Calculated properties

crystal & space group & method & result \\
\hline
Cu5Pt4 & I4/mmm & r²SCAN & E_above_hull 40 meV atom⁻¹; cohesive energy of the solid 4.83 eV per atom; DOS at the Fermi level 0.66 per eV per atom; bare electronic specific heat coefficient γ 14.04 mJ/(mol K²); crystal density 15.29 g cm⁻³; formation energy per atom including spin-orbit coupling -0.131 eV per atom \\
GaZn6PdBa2 & R-3m & r²SCAN & E_above_hull 62 meV atom⁻¹; cohesive energy of the solid 2.31 eV per atom; DOS at the Fermi level 0.45 per eV per atom; bare electronic specific heat coefficient γ 10.7 mJ/(mol K²); crystal density 6.27 g cm⁻³ \\